First-principles data

Ag2PdO2 (Immm, orthorhombic) was studied in DFT-PBE, where its unit cell volume (10 atoms) equals 142.2 Å³.
Within DFT-PBEsol, Hf6GeAs2 (P-6, hexagonal) is found to have a unit cell volume of 168.5 Å³, a number of atoms in the cell of 9 and a volume per atom of 18.72 Å³.
Within PET-OMAD-S (machine-learned potential), ordered Sn0.5Si0.5O2 (P-3m1, trigonal) is found to have a unit cell volume of 263.4 Å³, a number of atoms in the cell of 12 and a volume per atom of 21.95 Å³.
Within r2SCAN+rVV10, MoAu3P2 (Cm, monoclinic) is found to have a unit cell volume of 2313 Å³ and a number of formula units Z of 24.
Ca2Ag17 (R-3m) was studied in DFT (r2SCAN), where its unit cell volume (hexagonal axes, Z = 3) equals 1113 Å³.
Within WC, smithsonite (zinc carbonate) (R-3c, rhombohedral) is found to have a unit cell volume (hexagonal axes, Z = 6) of 279.1 Å³.
LuInS2 (R-3m) was studied in r2SCAN+rVV10, where its unit cell volume (hexagonal axes) equals 289.3 Å³ and its number of atoms in the cell equals 12.
Within DFT (r2SCAN), V15Cr (Cmmm) is found to have a unit cell volume (32 atoms) of 423.7 Å³ and a volume per atom of 13.24 Å³.
Li2TiO3 (lithium metatitanate) (C2/c, monoclinic) was studied in rigid-ion Morse (force field), where its unit cell volume equals 213.8 Å³ and its number of formula units Z equals 4.
Within PBE+D3(BJ), AuBiF4 (Cmmm, orthorhombic) is found to have a unit cell volume of 234.1 Å³, a number of atoms in the cell of 12 and a volume per atom of 19.51 Å³.
Al2SiO5 (Cmcm, orthorhombic) was studied in DFT (LDA), where its unit cell volume (32 atoms) equals 291.5 Å³.
Within DFT-PBE, Cd3CS (Pmmm, orthorhombic) is found to have a unit cell volume of 103.5 Å³, a number of formula units Z of 1 and a volume per atom of 20.70 Å³.
Within DFT (r2SCAN), Be3CdZn3Se7 (R3m, rhombohedral) is found to have a unit cell volume (hexagonal axes) of 887.3 Å³ and a number of atoms in the cell of 42.
Within DFT (r2SCAN), RbKSi2H6 (R-3m, rhombohedral) is found to have a unit cell volume (hexagonal axes) of 585.0 Å³ and a number of formula units Z of 3.
Within DFT-PBE, MnCoF4 (Cmm2, orthorhombic) is found to have a unit cell volume of 152.9 Å³ and a number of atoms in the cell of 12.
Within DFT-PBE, KY2AsTe2 (P-3m1, trigonal) is found to have a unit cell volume of 190.0 Å³ and a number of atoms in the cell of 6.
HfS (hafnium monosulfide) (P6_3/mmc, hexagonal) was studied in LAK, where its unit cell volume equals 69.29 Å³ and its number of atoms in the cell equals 4.
Li2BaGeS4 (I-42m, tetragonal) was studied in DFT (r2SCAN), where its unit cell volume (Z = 2) equals 362.1 Å³.
Within DFT-PBEsol, Ag2InSnSb2 (R3m, rhombohedral) is found to have a unit cell volume (hexagonal axes) of 449.6 Å³ and a number of formula units Z of 3.
Within DFT-PBEsol, HfZrCSe (R3m, rhombohedral) is found to have a unit cell volume (hexagonal axes, Z = 3) of 191.0 Å³.
spinel silver tungstate was studied in r2SCAN+U, where its unit cell volume (56 atoms) equals 817.6 Å³.
Ba3TaPb2O9 (P4/mmm, tetragonal) was studied in SevenNet-l3i5 (machine-learned potential), where its unit cell volume (Z = 1) equals 242.4 Å³.
NaLi2AcSb2 (P-3m1, trigonal) was studied in B1WC, where its unit cell volume equals 151.3 Å³, its number of formula units Z equals 1 and its volume per atom equals 25.22 Å³.
LaCuAs2 (R-3m, rhombohedral) was studied in DFT (r2SCAN), where its unit cell volume (hexagonal axes, 12 atoms) equals 253.4 Å³.